Calculated properties

Q: What does HSE06 give for boron nitride (#216)?
A: The calculated energy band gap is 5.8 eV.
Experimentally, BN (F-43m) has a band gap of 6.0 eV (cubic, uncertainty 0.5 eV, X-ray emission spectra).

Q: What does r²SCAN+rVV10 give for K2AgSbS4 (Pnn2)?
A: The calculated energy band gap is 1.5 eV.

Q: What does PBEsol+DMFT give for the tungsten titanium oxide WTiO₄ (#109) (+1.6% biaxial strain parallel to (001))?
A: The calculated energy band gap is 0.0 eV.

Q: What does r²SCAN give for intermetallic Ba₂In₃Sn₂ (#12)?
A: The calculated energy band gap is 0.0 eV.

Task: estimate the HISS result for Au8Ag (I4/mmm).
Answer: calculated energy band gap 0.0 eV

Q: What does HSE06 give for RhSnS3 (P21/m)?
A: The calculated energy band gap is 0.0 eV.

Task: estimate the TM result for the calcium manganese rhodium phosphide CaMnRhP₂ (#119).
Answer: calculated energy band gap 0.0 eV

Task: estimate the HSE06 result for the gallium aluminum indium antimonide Ga₂AlIn₂Sb₅ (#160).
Answer: calculated energy band gap 0.4 eV

Q: What does r²SCAN+rVV10 give for LaLuV2O8 (I-4m2) (+1% biaxial strain in the (001) plane)?
A: The calculated energy band gap is 3.4 eV.

Q: What does HSE06 give for the rubidium thallium iodide Rb₃TlI₄ (#139)?
A: The calculated energy band gap is 3.8 eV.

Q: What does HSE06 give for Na3Sc2NpS6 (C2/m)?
A: The calculated energy band gap is 1.8 eV.

Task: estimate the r²SCAN result for the strontium magnesium titanium nitride SrMg₃TiN₄ (#88).
Answer: calculated energy band gap 3.1 eV

Task: estimate the r²SCAN result for intermetallic Ag₂Cd (#15).
Answer: calculated energy band gap 0.0 eV

Q: What does r²SCAN give for Zn₃Ni₉MgTb₂B₃ (#191) (remark: 4f levels left out)?
A: The calculated energy band gap is 0.0 eV.

Task: estimate the HSE06 result for the cesium protactinium uranium oxide Cs₂PaU₃O₁₂ (#166).
Answer: calculated energy band gap 1.8 eV

Task: estimate the HSE06 result for CsBeScSe3 (Cmcm).
Answer: calculated energy band gap 2.5 eV

Q: What does HSE06 give for intermetallic FeRh₄PdGa₂ (#123)?
A: The calculated energy band gap is 0.0 eV.

Q: What does r²SCAN+U give for Fe6GeO8 (R-3)?
A: The calculated energy band gap is 2.0 eV.

Task: estimate the TM result for W (Im-3m).
Answer: calculated energy band gap 0.0 eV
As measured, W (Im-3m) has a band gap of 0 eV (a metal, no gap).

Task: estimate the HSE06+D3(BJ) result for W₃TaS₄Se₄ (#44) (-1.6% biaxial strain parallel to (010)).
Answer: calculated energy band gap 0.0 eV

Q: What does HSE06 give for the cesium rubidium arsenide CsRb₂As (#225)?
A: The calculated energy band gap is 1.3 eV.

Task: estimate the r²SCAN+SOC result for the cesium cadmium gallium chloride CsCdGaCl₆ (#149) (fixed CsPbGaCl₆ cell).
Answer: calculated energy band gap 3.6 eV

Q: What does MN12-SX give for lithium niobite (#194) (uniaxially strained by +3% along [112̄0], zero transverse strain)?
A: The calculated energy band gap is 2.2 eV.

Q: What does HSE06 give for the thallium magnesium titanium chloride TlMgTiCl₆ (#9)?
A: The calculated energy band gap is 2.7 eV.

Task: estimate the HSE06 result for Pb2GeSSe2 (Imm2) (on the lattice of Pb2SnSSe2).
Answer: calculated energy band gap 1.0 eV

Task: estimate the HSE06 result for tetragonal palladium monosulfide.
Answer: calculated energy band gap 0.8 eV
In the lab, it shows a band gap of 1.6 eV (approximate, n-type).

Q: What does HSE12 give for MoRbO₃Cl (#11)?
A: The calculated energy band gap is 1.1 eV.

Task: estimate the HSE06 result for Mg₄TeSe₃ (#164).
Answer: calculated energy band gap 1.7 eV

Q: What does HSE06 give for B2 RuHf?
A: The calculated energy band gap is 0.0 eV.

Q: What does HSE06 give for bromine(I) fluoride (#36)?
A: The calculated energy band gap is 2.5 eV.

Q: What does HSE06 give for La3In5O12 (Ia-3d)?
A: The calculated energy band gap is 3.7 eV.

Task: estimate the HSE12 result for intermetallic Pt₂AgAu₅ (#139).
Answer: calculated energy band gap 0.0 eV